First-principles data

| Formula | Space group | Method | Result |
|---|---|---|---|
| LaNi | Cmcm | r²SCAN | conventional cell volume 181.9 Å³; number of atoms in the cell 8; volume per atom 22.73 Å³ |
| Sn | Ia-3 | GGA-PBEsol | conventional cell volume 502.7 Å³; number of atoms in the cell 16; volume per atom 31.42 Å³ |
| Nb4CoNi3Si4 | Pm | GGA-PBEsol | conventional cell volume 158.1 Å³; number of atoms in the cell 12 |
| RbFePdF6 | F-43m | HSE | conventional cell volume (36 atoms) 560.9 Å³ |
| Ga5NP4 | I-4 | GFN1-xTB (tight binding) | conventional cell volume 407.5 Å³; number of formula units Z 2 |
| LaAl2 | Imma | r²SCAN | conventional cell volume 925.9 Å³; number of atoms in the cell 36 |
| LaAl | P6_3/mmc | GGA-PBEsol | conventional cell volume (8 atoms) 201.7 Å³ |
| LaPdZnSi2 | I-4m2 | GGA-PBEsol | conventional cell volume (10 atoms) 177.0 Å³; volume per atom 17.70 Å³ |
| LaRu4Ir4Ga8 | I4/mmm | r²SCAN | conventional cell volume (34 atoms) 518.5 Å³ |
| Cs2BeHBr3 | Pnma | HSE06+D3 | conventional cell volume 861.8 Å³; number of atoms in the cell 28; volume per atom 30.78 Å³ |
| LaBiIn2S6 | Pmn2_1 | r2SCAN+rVV10 | conventional cell volume 477.2 Å³; number of atoms in the cell 20 |
| MnCu4ZnAl2 | P4/mmm | PET-OMat-S (machine-learned potential) | conventional cell volume (8 atoms) 104.2 Å³ |
| Ir7Ga | Fm-3m | rev-vdW-DF2 | conventional cell volume (Z = 4) 457.0 Å³ |
| CoCuAl | P3m1 | GGA-PBEsol | conventional cell volume 35.89 Å³; number of formula units Z 1 |
| MoPtGe | Pnma | GGA-PBEsol | conventional cell volume (Z = 4) 179.7 Å³ |
| InAlN2 | P4/mmm | PET-OMat-S (machine-learned potential) | conventional cell volume 44.08 Å³; number of formula units Z 1; volume per atom 11.02 Å³ |